Calculated properties

We ran r2SCAN + spin-orbit coupling on C₅H₅N₂NaO₄ in P1̄ and found that its undoped thermopower S at 900 K with relaxation time inversely proportional to the DOS is 433 uV/K.

We ran HSE06 + spin-orbit coupling on IrSbP in P21/c and found that its undoped thermopower S at 900 K with relaxation time inversely proportional to the DOS is 695 uV/K.

When Ag₂MgTiSe₄ in I4̄ is calculated with r2SCAN + spin-orbit coupling (remark: The undoped crystal's own electrons and holes change the coefficient by 10 μV/K or more up to 10¹⁸ per cm³ at 900 K, and the second set's often at heavier doping and lower temperature too. Those values hang on the gap, and on giving electrons and holes the same relaxation time. r2SCAN usually makes a gap too narrow. HSE06 gives these bands a gap of 2.02 eV), the undoped thermopower S at 600 K with relaxation time inversely proportional to the DOS is -54 uV/K and the undoped thermopower S at 900 K with relaxation time inversely proportional to the DOS is -111 uV/K.

We ran r2SCAN + spin-orbit coupling on AgAl5Se8 in P-42m and found that its undoped thermopower S at 900 K with relaxation time inversely proportional to the DOS is -917 uV/K.

When MgZn₂P₂ in P3̄m1 is calculated with r2SCAN + spin-orbit coupling (remark: The undoped crystal's own electrons and holes change the coefficient by 10 μV/K or more up to 10¹⁸ per cm³ at 900 K, and the second set's often at heavier doping and lower temperature too. Those values hang on the gap, and on giving electrons and holes the same relaxation time. r2SCAN usually makes a gap too narrow. HSE06 gives these bands a gap of 1.22 eV), the undoped thermopower S at 600 K with relaxation time inversely proportional to the DOS is -628 uV/K and the undoped thermopower S at 900 K with relaxation time inversely proportional to the DOS is -406 uV/K.

When Cs₂Te₃ in Cmc2₁ is calculated with r2SCAN + spin-orbit coupling (remark: The undoped crystal's own electrons and holes change the coefficient by 10 μV/K or more up to 10¹⁸ per cm³ at 600 K and up to 10¹⁹ at 900 K, and the second set's often at heavier doping and lower temperature too. Those values, of which some even have their sign reversed, hang on the gap, and on giving electrons and holes the same relaxation time. r2SCAN usually makes a gap too narrow. HSE06 gives these bands a gap of 1.08 eV), the undoped thermopower S at 600 K with relaxation time inversely proportional to the DOS is -629 uV/K and the undoped thermopower S at 900 K with relaxation time inversely proportional to the DOS is -429 uV/K.

When Ba₃Rh(CN)₃ in P6₃/m is calculated with r2SCAN + spin-orbit coupling (remark: The undoped crystal's own electrons and holes change the coefficient by 10 μV/K or more up to 10¹⁹ per cm³ at 600 K and up to 10²⁰ at 900 K, and the second set's often at heavier doping and lower temperature too. Those values, of which some even have their sign reversed, hang on the gap, and on giving electrons and holes the same relaxation time. r2SCAN usually makes a gap too narrow. HSE06 gives these bands a gap of 0.97 eV), the undoped thermopower S at 300 K with relaxation time inversely proportional to the DOS is -900 uV/K, the undoped thermopower S at 600 K with relaxation time inversely proportional to the DOS is -464 uV/K and the undoped thermopower S at 900 K with relaxation time inversely proportional to the DOS is -319 uV/K.

We ran r2SCAN + spin-orbit coupling on ordered ZnSn₀.₅Si₀.₅N₂ in Pmn2₁ and found that its undoped thermopower S at 900 K with relaxation time inversely proportional to the DOS is -877 uV/K.

When O3-NaRhO₂ in R3̄m is calculated with r2SCAN + spin-orbit coupling (remark: The undoped crystal's own electrons and holes change the coefficient by 10 μV/K or more up to 10¹⁸ per cm³ at 900 K, and the second set's often at heavier doping and lower temperature too. Those values hang on the gap, and on giving electrons and holes the same relaxation time. r2SCAN usually makes a gap too narrow. HSE06 gives these bands a gap of 3.22 eV; The holes are so heavy that they may hop rather than move in bands, which the calculation assumes), the undoped thermopower S at 900 K with relaxation time inversely proportional to the DOS is -908 uV/K.

When ordered Sc₂Se₀.₅S₂.₅ in C2/m is calculated with r2SCAN + spin-orbit coupling (remark: The undoped crystal's own electrons and holes change the coefficient by 10 μV/K or more up to 10¹⁹ per cm³ at 600 K and up to 10²⁰ at 900 K, and the second set's often at heavier doping and lower temperature too. Those values, of which some even have their sign reversed, hang on the gap, and on giving electrons and holes the same relaxation time. r2SCAN usually makes a gap too narrow. HSE06 gives these bands a gap of 0.95 eV), the undoped thermopower S at 300 K with relaxation time inversely proportional to the DOS is -354 uV/K, the undoped thermopower S at 600 K with relaxation time inversely proportional to the DOS is -347 uV/K and the undoped thermopower S at 900 K with relaxation time inversely proportional to the DOS is -283 uV/K.

We ran r2SCAN + spin-orbit coupling on HfNb3O6 in R-3 (remark: The undoped crystal's own electrons and holes change the coefficient by 10 μV/K or more up to 10¹⁸ per cm³ at 900 K, and the second set's often at heavier doping and lower temperature too. Those values hang on the gap, and on giving electrons and holes the same relaxation time. r2SCAN usually makes a gap too narrow. HSE06 gives these bands a gap of 2.00 eV) and found that its undoped thermopower S at 900 K with relaxation time inversely proportional to the DOS is 503 uV/K.

We ran r2SCAN + spin-orbit coupling on stannite Cu₂HgGeS₄ (remark: The undoped crystal's own electrons and holes change the coefficient by 10 μV/K or more up to 10¹⁹ per cm³ at 600 K and up to 10²⁰ at 900 K, and the second set's often at heavier doping and lower temperature too. Those values, of which some even have their sign reversed, hang on the gap, and on giving electrons and holes the same relaxation time. r2SCAN usually makes a gap too narrow. HSE06 gives these bands a gap of 1.09 eV) and found that its undoped thermopower S at 300 K with relaxation time inversely proportional to the DOS is -460 uV/K, its undoped thermopower S at 600 K with relaxation time inversely proportional to the DOS is -211 uV/K and its undoped thermopower S at 900 K with relaxation time inversely proportional to the DOS is -136 uV/K.

We ran r2SCAN + spin-orbit coupling on Sb₂OSe₂ in C2/m (remark: The undoped crystal's own electrons and holes change the coefficient by 10 μV/K or more up to 10¹⁹ per cm³ at 900 K, and the second set's often at heavier doping and lower temperature too. Those values, of which some even have their sign reversed, hang on the gap, and on giving electrons and holes the same relaxation time. r2SCAN usually makes a gap too narrow. HSE06 gives these bands a gap of 1.35 eV) and found that its undoped thermopower S at 600 K with relaxation time inversely proportional to the DOS is -920 uV/K and its undoped thermopower S at 900 K with relaxation time inversely proportional to the DOS is -653 uV/K.

We ran r2SCAN + spin-orbit coupling on K₂PdP₂ in Cmcm (remark: The undoped crystal's own electrons and holes change the coefficient by 10 μV/K or more up to 10¹⁸ per cm³ at 900 K, and the second set's often at heavier doping and lower temperature too. Those values hang on the gap, and on giving electrons and holes the same relaxation time. r2SCAN usually makes a gap too narrow. HSE06 gives these bands a gap of 1.77 eV) and found that its undoped thermopower S at 600 K with relaxation time inversely proportional to the DOS is 780 uV/K and its undoped thermopower S at 900 K with relaxation time inversely proportional to the DOS is 558 uV/K.

When CaAgP in P6̄2m is calculated with HSE06 + spin-orbit coupling, the undoped thermopower S at 300 K with relaxation time inversely proportional to the DOS is -264 uV/K, the undoped thermopower S at 600 K with relaxation time inversely proportional to the DOS is -154 uV/K and the undoped thermopower S at 900 K with relaxation time inversely proportional to the DOS is -113 uV/K.

When CaB6 in Pm-3m is calculated with HSE06 + spin-orbit coupling, the undoped thermopower S at 300 K with relaxation time inversely proportional to the DOS is -231 uV/K, the undoped thermopower S at 600 K with relaxation time inversely proportional to the DOS is -152 uV/K and the undoped thermopower S at 900 K with relaxation time inversely proportional to the DOS is -130 uV/K.